DFT results

Compound, Symmetry, Case, Theory, Result
monoclinic Y2FeCrO6, "P21/c, no. 14", -, r2SCAN+U, largest atom-resolved magnetic moment 3.97 μB; saturation magnetisation μ_0M_s 0.21 T; energy by which FM order is favored over the best competing order -42 meV per magnetic atom
orthorhombic ordered Hg0.5Zn0.5Se, "Pmn21, no. 31", electrons in the conduction band, HSE06 + spin-orbit coupling, absolute Seebeck coefficient S(T = 600 K) at doping level N = 1e+18 cm⁻³ -274 uV/K; absolute Seebeck coefficient S(T = 600 K) at doping level N = 1e+19 cm⁻³ -112 uV/K